Compound & Symmetry & Case & Method & Remark & Result \\
\hline
Hf$_{2}$N$_{2}$Ti & C2/m & - & r²SCAN & - & volume per atom 13 Å^3/atom \\
tetragonal Na3SbS4 & P-421c & - & rev-vdW-DF2 & - & formation energy -0.8 eV/atom \\
AgK$_{4}$Pu$_{3}$S$_{8}$ & C2/m & - & r2SCAN+rVV10 & - & Ag magnetic moment -0.05 μ_B \\
CoNTi$_{3}$ & Cmcm & - & r2SCAN, for the best-conducting or the mean polarisation & above a zero of ε1 at 0.42 eV that is too damped to count & lowest plasmon excitation energy (polarization-averaged or polarized along the best-conducting direction) 13.96 eV \\
HfMgN$_{2}$ & I4$_{1}$/amd & niobium on the hafnium site & DD-RSH-CAM & further charges may be stable & (+1/0) thermodynamic transition level above the valence band edge 2.00 eV; (+1/0) thermodynamic transition level below the conduction band edge 0.00 eV \\
B replacing Al or Ga at the interface of Al$_{0.25}$Ga$_{0.75}$N grown on GaN(0001) & - & areal density 2.85 × 10¹⁴ cm⁻² & HSE & - & impurity segregation energy (interface minus bulk GaN) -0.08 eV; impurity segregation energy (interface minus bulk Al$_{0.25}$Ga$_{0.75}$N) 0.05 eV; energy change on moving the impurity from the interior of GaN to the interior of Al$_{0.25}$Ga$_{0.75}$N -0.13 eV; shift of the VBO and CBO (Al$_{0.25}$Ga$_{0.75}$N − GaN) -0.01 eV \\
Li2MgCrRe2B6P12 & P31m & (10-12) surface, no spin & r²SCAN & may be polar & E$_{surf}$ 1.8 J m-2 \\
thallous oxide (Tl$_{2}$O) & R$\bar{3}$m & - & r2SCAN+rVV10 & - & Tl 6s electron count per atom (filled states) 1.6; occupied Tl 6s band center relative to the valence band maximum -4.10 eV; Tl 6p electron count per atom (filled states) 0.9; occupied Tl 6p band center relative to the valence band maximum -3.11 eV; O 2p electron count per atom (filled states) 4.9; occupied O 2p band center relative to the valence band maximum -2.33 eV \\
Fe$_{2}$TaZr & P4/mmm & - & r2SCAN+SOC & - & m$_{orb}$(Fe) for M ∥ b 0.033 μ_B \\
AgGa$_{2}$Pr & R$\bar{3}$m & - & r²SCAN & - & volume per atom 20 Å^3/atom \\
Mo$_{4}$Zr & I4/m & - & r²SCAN & - & Zr 4d electron count per atom (filled states) 3.1; mean energy of the filled zirconium 4d states measured from the Fermi level -2.09 eV; Mo 4d electron count per atom (filled states) 5.2; mean energy of the filled molybdenum 4d states measured from the Fermi level -2.37 eV \\
amorphous 74.2SiO$_{2}$–25.8Y$_{2}$O$_{3}$ (mol%) & - & - & HSE & a learned potential made the glass & calculated energy gap including band tails 5.866 eV \\
Re2N & P63/mmc & - & HSE & - & calculated energy gap including spin-orbit interaction 0.00 eV \\
Ir$_{2}$PtRh$_{9}$ & P4/mmm & - & r²SCAN & - & free-carrier plasma frequency 7.71 eV; r.m.s. Fermi speed 5.17 ×10⁵ m/s; ρλ 4.57 ×10⁻¹⁶ Ω m²; minimum plasma frequency 6.98 eV; maximum plasma frequency 8.05 eV; ρλ product along the best axis 4.23 ×10⁻¹⁶ Ω m² \\
LaPd$_{4}$Sn$_{2}$ & P4$_{2}$/mnm & (100) facet, 4.0 Å thick film & GGA-PBEsol & - & E$_{surf}$ 1.5 J m-2 \\
AsLa$_{2}$Pd & Cmcm & - & r2SCAN+rVV10 & - & reflection dip wavelength λ$_{dip}$ 480 nm; reflectivity at the dip wavelength 36 % \\